{"compound": "Cu₂CN₂", "space_group": "I4/mmm, tetragonal", "method": "r²SCAN", "cell volume per atom [Å3/atom]": 12.2}
{"compound": "VPd₉Zn₂", "space_group": "P4/mmm, tetragonal", "method": "r²SCAN", "bulk modulus B [GPa]": 175}
{"compound": "CrI₃ (chromium triiodide)", "space_group": "C2/m, monoclinic", "method": "r2SCAN+U+rVV10", "first moment of the normalized chromium partial phonon density of states [cm-1]": 208, "first moment of the normalized iodine partial phonon density of states [cm-1]": 89}
{"compound": "NbRhGe", "space_group": "P-6m2, hexagonal", "method": "r²SCAN", "formation enthalpy [eV/atom]": -0.59}
{"compound": "YGe(010) (Cmcm)/AgCu₂PS₄(010) (Pmn2₁)", "method": "r2SCAN+rVV10 with HSE06 band edges", "remark": "this method failed a lab check: a barrier's change between two metals on one substrate", "φ_Bn [eV]": 1.87, "φ_Bp [eV]": 0.62}
{"compound": "Ta₅W₃", "space_group": "Im-3m, cubic", "method": "PET-OMat-S (machine-learned potential)", "remark": "without LO-TO splitting", "top zone-centre optical mode [cm-1]": 188}
{"compound": "cobaltaustinite (CaCo(AsO₄)(OH))", "method": "HSE06", "calculated VBM–CBM gap [eV]": 4.01}
{"compound": "NbV8Mo3", "space_group": "P3m1", "method": "r²SCAN", "avg. Im ε_inter for λ from 800 to 2500 nm": 50}
{"compound": "C₈H₁₀N₂O₆", "space_group": "P1, triclinic", "system": "+1.2% uniaxial strain along [100]", "method": "r2SCAN+D3(BJ)", "d_max from H to its first coordination shell [angstrom]": 1.097, "average lateral strain [%]": -0.392}
{"compound": "SrRu2O6", "space_group": "P-31m", "system": "-4.5% biaxial strain in the (0001) plane", "method": "PET-MAD-S 1.6+D3(BJ) (machine-learned potential)", "lowest optical-branch frequency at the BZ center (negative for an imaginary mode) [cm-1]": 76.75}
{"compound": "TiPtAl", "space_group": "P6₃/mmc, hexagonal", "method": "r²SCAN", "net magnetic moment μ [μB per atom]": 0.00}
{"compound": "Ag₂In₂Te₃S", "space_group": "C2, monoclinic", "system": "Sn-on-In substitution, in the growth that favours it most", "method": "r2SCAN+rVV10 with HSE06 band edges", "formation energy at the VBM for charge state +1 [eV]": -0.07, "formation energy at the VBM for charge state 0 [eV]": 0.82, "formation energy at the VBM for charge state -1 [eV]": 1.85}
{"compound": "SrAu₂S₄", "space_group": "I4₁/a, tetragonal", "method": "r²SCAN", "bulk modulus B [GPa]": 59}
{"compound": "Ag2TeSe2S", "space_group": "Cmc21", "method": "r2SCAN+rVV10", "electric field gradient V_zz at Ag [×10²¹ V/m²]": 7.50, "electric field gradient asymmetry η at the silver nucleus": 0.66, "electric field gradient V_zz at Te [×10²¹ V/m²]": -37.8, "electric field gradient asymmetry η at the tellurium nucleus": 0.11, "electric field gradient V_zz at Se [×10²¹ V/m²]": 38.6, "electric field gradient asymmetry η at the selenium nucleus": 0.07}
{"compound": "ZrCoAl₅", "space_group": "P4/mmm, tetragonal", "method": "r²SCAN", "reflectivity for light of wavelength 450 nm [%]": 48, "reflectivity for light of wavelength 550 nm [%]": 45, "reflectivity for light of wavelength 633 nm [%]": 48, "reflectivity for light of wavelength 650 nm [%]": 49}
{"compound": "Ba2(NO3)(OH)3", "space_group": "P-62m", "method": "r2SCAN + SOC", "spin splitting of the valence band [meV]": 0.00, "conduction-band spin splitting [meV]": 0.00}